Simulation summary

We ran Boltzmann equation in the hybrid HSE06 on C4CaNi3O12 in R32, #155 (remark: without scattering by spins) and found that its ratio of the best direction's lattice thermal conductivity to the worst's at 300 K by the Boltzmann equation in HSE06 is 1.30, its lattice thermal conductivity in its worst direction at 300 K by the Boltzmann equation in HSE06 is 3.13 W/(m K) and its mean lattice thermal conductivity in HSE06 at 300 K is 3.45 W/(m K).